Simulation summary

According to r²SCAN+rVV10, Pt(IO3)4 (P-1) has an effective hole mass along a direction tilted 20° from the normal to the b–c plane of 3.6 m₀, a hole eff. mass (20° from c) of 6.7 m₀ and an effective mass of holes at 4° to the ac-plane normal of 21 m₀. At the r²SCAN+rVV10 level, MgGe2Te3 (Immm) shows a hole effective mass along the a axis of 0.090 m₀, a mh* (∥ b) of 0.095 m₀ and a hole effective mass along [001] of 0.24 m₀.